Simulation summary

Pt2Au3 [R-3m] by EAM (force field) -> cell volume V (hexagonal axes) 261.4 Å³, number of atoms in the cell 15
perovskite NdCuO3 [Pnma] by r²SCAN -> cell volume V 225.6 Å³, number of atoms in the cell 20
KTiBr4 [P-1] by r2SCAN+U+rVV10 -> cell volume V (Z = 2) 375.8 Å³
Cu2BaNb2O7 [I4/mmm] by MACE-MPA-0 (machine-learned potential) -> cell volume V (Z = 2) 319.9 Å³
RbLi2P [R-3m] by r²SCAN -> cell volume V (hexagonal axes) 283.6 Å³, number of formula units Z 3
Hf2AuIn [I4/mmm] by r²SCAN -> cell volume V 159.7 Å³, number of atoms in the cell 8
CsVTeO6 [Imma] by r²SCAN -> cell volume V 504.7 Å³, number of formula units Z 4
Cu2HgZn2 [I4/mmm] by r2SCAN+rVV10 -> cell volume V (10 atoms) 140.0 Å³
Pt5Si4 [P21/m] by DFT-LDA -> cell volume V (18 atoms) 267.1 Å³
TaMo [Amm2] by r2SCAN+rVV10+SOC -> cell volume V 264.3 Å³, number of formula units Z 8, volume per atom 16.52 Å³
A15 elemental iron by HSE -> cell volume V (8 atoms) 101.8 Å³
LiPdH2 [R-3m] by r²SCAN -> cell volume V (hexagonal axes, Z = 3) 107.0 Å³, volume per atom 8.920 Å³
InSnI3 [C2/m] by GGA-PBEsol -> cell volume V (Z = 4) 779.2 Å³
TaRh2B4 [Immm] by BLYP -> cell volume V 139.7 Å³, number of formula units Z 2
CoPt2Ni9 [P4/mmm] by GGA-PBEsol -> cell volume V (12 atoms) 134.9 Å³, volume per atom 11.24 Å³
C4H6BF4LiO2 [P2_12_12_1] by r2SCAN+rVV10 -> cell volume V 685.4 Å³, number of atoms in the cell 72
manganous bromide [I-42d] by r2SCAN+U+rVV10 -> cell volume V (12 atoms) 369.6 Å³
Be2MoI2Cl5 [Pc] by r2SCAN+U -> cell volume V 604.4 Å³, number of formula units Z 2, volume per atom 30.22 Å³
TiReFeNi [P4mm] by MACE-MPA-0 (machine-learned potential) -> cell volume V (4 atoms) 52.28 Å³, volume per atom 13.07 Å³
BaIrAs2 [R-3m] by r²SCAN -> cell volume V (hexagonal axes) 272.4 Å³, number of atoms in the cell 12
Co2Al [P-3m1] by r²SCAN -> cell volume V 68.76 Å³, number of formula units Z 2
Ni2AsP [P21/c] by r²SCAN -> cell volume V 213.9 Å³, number of atoms in the cell 16
Zr5Zn2Al [I4/mmm] by HSE -> cell volume V 316.5 Å³, number of formula units Z 2
W3Ru3AgAl [Pmm2] by HSE -> cell volume V (Z = 1) 119.0 Å³
NaAgI2 [P4/mmm] by r2SCAN+rVV10 -> cell volume V 119.2 Å³, number of formula units Z 1
ZrPd7Sn2 [I4/mmm] by r²SCAN -> cell volume V 358.4 Å³, number of formula units Z 2
Cu2CdGeTe2Se2 [C2] by r²SCAN -> cell volume V (Z = 2) 412.0 Å³
NaCl-type gallium monoarsenide by GFN1-xTB (tight binding) -> cell volume V 156.9 Å³, number of atoms in the cell 8
K2SrCd2Te4 [C2/m] by r²SCAN -> cell volume V 664.1 Å³, number of formula units Z 2
Ba2ZrTiO6 [P4mm] by HSE -> cell volume V 138.3 Å³, number of formula units Z 1
Pb2Cd5SeTe6 [R3m] by MACE-MPA-0 (machine-learned potential) -> cell volume V (hexagonal axes, Z = 3) 1257 Å³
Ca3NSb [Pm-3m] by LAK -> cell volume V (Z = 1) 116.5 Å³, volume per atom 23.30 Å³